Calculated properties

According to r2SCAN+rVV10, Sn(SO4)2·2H2O in P2_1/c has a vibrational entropy at 50 K of 22 J/(mol K), a vibrational entropy at 100 K of 70 J/(mol K), a vibrational entropy at 200 K of 162 J/(mol K), a vibrational entropy at 298 K of 243 J/(mol K), a vibrational entropy at 600 K of 437 J/(mol K) and a vibrational entropy at 1000 K of 614 J/(mol K). At the r2SCAN level, BaSrZn2O2Se2 in P3m1 shows a vibrational entropy at 50 K of 33.6 J/(mol K), a vibrational entropy at 100 K of 98.4 J/(mol K), a vibrational entropy at 200 K of 198.4 J/(mol K), a vibrational entropy at 298 K of 268.0 J/(mol K), a vibrational entropy at 600 K of 400.0 J/(mol K) and a vibrational entropy at 1000 K of 500.8 J/(mol K). At the r2SCAN level, rocksalt aluminum nitride (AlN) shows a vibrational entropy at 50 K of 0.2 J/(mol K), a vibrational entropy at 100 K of 1.4 J/(mol K), a vibrational entropy at 200 K of 9.6 J/(mol K), a vibrational entropy at 298 K of 20.0 J/(mol K), a vibrational entropy at 600 K of 47.0 J/(mol K) and a vibrational entropy at 1000 K of 70.6 J/(mol K). In experiments on AlN (P63mc), the standard entropy is 20.17 J/(mol K) (298.15 K). According to r2SCAN, Ba12Cl5F19 in P-62m has a vibrational entropy at 50 K of 144 J/(mol K), a vibrational entropy at 100 K of 436 J/(mol K), a vibrational entropy at 200 K of 911 J/(mol K), a vibrational entropy at 298 K of 1235 J/(mol K), a vibrational entropy at 600 K of 1843 J/(mol K) and a vibrational entropy at 1000 K of 2297 J/(mol K). According to r2SCAN+rVV10, NaClO2·3H2O in P-1 has a vibrational entropy at 50 K of 23 J/(mol K), a vibrational entropy at 100 K of 70 J/(mol K), a vibrational entropy at 200 K of 152 J/(mol K), a vibrational entropy at 298 K of 218 J/(mol K), a vibrational entropy at 600 K of 364 J/(mol K) and a vibrational entropy at 1000 K of 493 J/(mol K). According to r2SCAN+rVV10, HI in C2/c has a vibrational entropy at 50 K of 22.4 J/(mol K), a vibrational entropy at 100 K of 39.4 J/(mol K), a vibrational entropy at 200 K of 61.2 J/(mol K), a vibrational entropy at 298 K of 76.0 J/(mol K), a vibrational entropy at 600 K of 104.0 J/(mol K) and a vibrational entropy at 1000 K of 126.4 J/(mol K). At the r2SCAN level, Ba2Nb2O7 in C2/m shows a vibrational entropy at 50 K of 42 J/(mol K), a vibrational entropy at 100 K of 107 J/(mol K), a vibrational entropy at 200 K of 216 J/(mol K), a vibrational entropy at 298 K of 297 J/(mol K), a vibrational entropy at 600 K of 464 J/(mol K) and a vibrational entropy at 1000 K of 597 J/(mol K). At the r2SCAN level, Rh3Te4 in C2/m shows a vibrational entropy at 50 K of 35.0 J/(mol K), a vibrational entropy at 100 K of 105.0 J/(mol K), a vibrational entropy at 200 K of 207.9 J/(mol K), a vibrational entropy at 298 K of 274.4 J/(mol K), a vibrational entropy at 600 K of 394.1 J/(mol K) and a vibrational entropy at 1000 K of 483.0 J/(mol K). According to r2SCAN, Sr2Pt3O9 in I23 has a vibrational entropy at 50 K of 25 J/(mol K), a vibrational entropy at 100 K of 80 J/(mol K), a vibrational entropy at 200 K of 189 J/(mol K), a vibrational entropy at 298 K of 284 J/(mol K), a vibrational entropy at 600 K of 493 J/(mol K) and a vibrational entropy at 1000 K of 662 J/(mol K). At the r2SCAN level, ZrNbP in Pnma shows a vibrational entropy at 50 K of 3.0 J/(mol K), a vibrational entropy at 100 K of 17.7 J/(mol K), a vibrational entropy at 200 K of 50.7 J/(mol K), a vibrational entropy at 298 K of 75.9 J/(mol K), a vibrational entropy at 600 K of 125.4 J/(mol K) and a vibrational entropy at 1000 K of 162.9 J/(mol K). At the r2SCAN+U level, melilite-type Eu2MnSi2O7 shows a vibrational entropy at 50 K of 29 J/(mol K), a vibrational entropy at 100 K of 85 J/(mol K), a vibrational entropy at 200 K of 185 J/(mol K), a vibrational entropy at 298 K of 263 J/(mol K), a vibrational entropy at 600 K of 434 J/(mol K) and a vibrational entropy at 1000 K of 577 J/(mol K). At the r2SCAN+rVV10 level, MnN2Se2 in C2/m shows a vibrational entropy at 50 K of 28.5 J/(mol K), a vibrational entropy at 100 K of 74.5 J/(mol K), a vibrational entropy at 200 K of 141.0 J/(mol K), a vibrational entropy at 298 K of 184.0 J/(mol K), a vibrational entropy at 600 K of 263.5 J/(mol K) and a vibrational entropy at 1000 K of 323.5 J/(mol K).